First-principles data

[r2SCAN+rVV10] Zn2AcGe2 (space group I4/mmm, no. 139): unit-cell volume (10 atoms) = 207.5 Å³, volume per atom = 20.75 Å³
[OFR2] SrCuZn2Ga (space group Imm2): cell volume (Z = 2) = 189.0 Å³, volume per atom = 18.90 Å³
[r²SCAN] La3IrAg (space group Pnma): unit-cell volume = 594.0 Å³, number of atoms in the cell = 20, volume per atom = 29.70 Å³
[rVV10] Ir3V (space group Pm-3m, no. 221): volume of the unit cell = 57.79 Å³, number of formula units Z = 1